Simulation summary

MoMnPt6 [P4/mmm] was studied in DFT (r2SCAN), where its total spin moment equals 5.77 μB/formula unit.

Within DFT (r2SCAN), orthorhombic AuCaPd [Pnma, orthorhombic] is found to have a net magnetic moment of 0.00 μB/formula unit.

rhombohedral MgPt2Te2 [R-3m, rhombohedral] was studied in DFT (r2SCAN), where its magnetic moment equals 0.00 μB/formula unit.

trigonal Cl6MnNi [P-31m, trigonal] was studied in r2SCAN+rVV10 (remark: another spin order may be lower), where its total spin moment equals 5.00 μB/formula unit.

Na2Li9CuV12O36 [C2] was studied in DFT (r2SCAN), where its net magnetic moment equals 0.00 μB per formula unit.

monoclinic FeO7P2 [P2_1/m, monoclinic] was studied in r2SCAN+U, where its magnetic moment per formula unit equals 6.0 μB.

Cu3PS4 [Pmn21] was studied in r2SCAN+rVV10, where its magnetic moment per formula unit equals 0.00 μB.

Within HSEsol, kesterite-type Cu2S4SnZn is found to have a total magnetic moment per formula unit of 0.00 μB.

Within DFT (r2SCAN), hexagonal CoSb2Sc6 [P-62m, hexagonal] is found to have a total magnetic moment of 3.32 μB/formula unit.

Within DFT (r2SCAN), hexagonal Au2Ga2Zn [P6_3/mmc, hexagonal] is found to have a magnetic moment of 0.00 μB/formula unit.

trigonal CsInSn2Te6 [P-31m, trigonal] was studied in r2SCAN+rVV10, where its magnetic moment per formula unit equals 0.00 μB.

hexagonal CrMo2N [P6_3/mmc, hexagonal] was studied in WC (remark: another spin order may be lower), where its net moment equals 1.08 μB/formula unit.

Within DFT (PBEsol), monoclinic Nb3Te4V2 [C2/m, monoclinic] (remark: the magnetic order is undecided) is found to have a magnetic moment per formula unit of 0.00 μB.

Sc3PS2 [Immm] was studied in DFT (r2SCAN), where its total spin moment equals 0.00 μB/formula unit.

Within DFT (r2SCAN), CoMo2N3 [P-31m] is found to have a magnetic moment of 0.00 μB/formula unit.

cubic AlCoRu [F-43m, cubic] was studied in LAK (remark: another spin order may be lower), where its net magnetic moment per formula unit equals 2.90 μB.

Sc3Al(BO3)4 [R32] was studied in DFT (PBE), where its net moment equals 0.00 μB per formula unit.

Within DFT-LDA, Heusler AlCo2Ta is found to have a magnetic moment of 1.07 μB per formula unit.

trigonal Fe5Ge [P-3m1, trigonal] was studied in hybrid DFT (HSE06), where its net moment per formula unit equals 13.77 μB.

Within DFT (r2SCAN), tetragonal P2Zn is found to have a magnetic moment of 0.00 μB/formula unit.

Within DFT (r2SCAN), TiCo4Cu [F-43m] is found to have a total magnetic moment of 5.55 μB/formula unit.

Within DFT (r2SCAN), orthorhombic CsO4SrTa [P2_12_12_1, orthorhombic] is found to have a net moment per formula unit of 0.00 μB.

tetragonal Nb2Ni9Ti [I4/mmm, tetragonal] was studied in DFT (r2SCAN), where its total spin moment equals 0.00 μB per formula unit.

Within r2SCAN+rVV10, monoclinic NbNiSe3 [C2/m, monoclinic] (remark: the magnetic order is undecided) is found to have a magnetic moment per formula unit of 0.43 μB.

orthorhombic La3Ni [Pnma, orthorhombic] was studied in hybrid DFT (HSE06), where its net moment equals 0.00 μB per formula unit.

Within r2SCAN+rVV10, trigonal Mg3Mn2P4Zn [P3m1, trigonal] is found to have a net moment per formula unit of 0.00 μB.

Within optB86b-vdW, tetragonal BrCa2MnO3 [P4/nmm, tetragonal] (remark: not the ground state) is found to have a total magnetic moment of 4.00 μB/formula unit.

Within DFT (PBEsol), rhombohedral KNdTe2 [R-3m, rhombohedral] (remark: other calculations of this phase find no net moment) is found to have a total magnetic moment of 3.0 μB per formula unit.

tetragonal Rh2ScSi2 [I4/mmm, tetragonal] was studied in DFT (r2SCAN), where its magnetic moment equals 0.00 μB per formula unit.

orthorhombic Ge6Ta2V [C222, orthorhombic] was studied in DFT (r2SCAN), where its net moment equals 0.00 μB/formula unit.

Within r2SCAN+U, monoclinic Be2MnO4 [C2/m, monoclinic] is found to have a magnetic moment per formula unit of 0.00 μB.

Within DFT (r2SCAN), orthorhombic Co2MgY2 [Cmmm, orthorhombic] is found to have a net moment of 0.00 μB per formula unit.